Q: What does r2SCAN give for Sr4Ca3Rh2 in C2/m?
A: The G-modulus is 8.7 GPa, the Young modulus is 23.0 GPa, the Poisson ratio (ν) is 0.32, the mass density is 3.42 g/cc, the inverse volume compressibility is 21.1 GPa and the universal anisotropic index is 2.0.

Task: estimate the PBEsol result for tetragonal MgVCo4Ga2 in P4/mmm, no. 123 (lattice parameters set to MgVRh4Ga2 values).
Answer: density of states within about 0.2 eV of the Fermi energy 0.821 states/eV per atom, spin polarisation near the Fermi level 56.94 %, maximum site-projected spin moment 0.402 μB, magnetocrystalline anisotropy K per atom (K > 0 for an easy axis) -0.005 meV per atom, uniaxial magnetocrystalline anisotropy constant K_u (positive for easy axis) -0.060 MJ/m³ and m_L (most magnetic element) 0.010 μB